[r2SCAN+U] MnVBr4 in P21/c, monoclinic: volume of the conventional unit cell (Z = 2) = 316.2 Å³, volume per atom = 26.35 Å³
[revTPSS] W2IrAg in Pmm2, orthorhombic: unit cell volume = 60.25 Å³, number of formula units Z = 1, volume per atom = 15.06 Å³
[PET-MAD-S 1.6 (machine-learned potential)] NaAg3HfS4 in P-43m, cubic: unit-cell volume (Z = 1) = 230.3 Å³, volume per atom = 25.59 Å³
[r²SCAN] U2CoAl4Ge2 in I4/mmm, tetragonal: unit cell volume = 338.2 Å³, number of formula units Z = 2
[GGA-PBEsol] In2NP in P3m1: unit-cell volume (Z = 3) = 241.0 Å³, volume per atom = 20.08 Å³
[r²SCAN] La3ScIn12 in P4/mmm: unit cell volume (16 atoms) = 416.6 Å³
[r2SCAN+rVV10] Lu2CrO6 in I-42m, tetragonal: volume of the unit cell = 228.4 Å³, number of atoms in the cell = 18
[r²SCAN] melilite-type Eu2MnSi2O7: conventional cell volume = 338.6 Å³, number of atoms in the cell = 24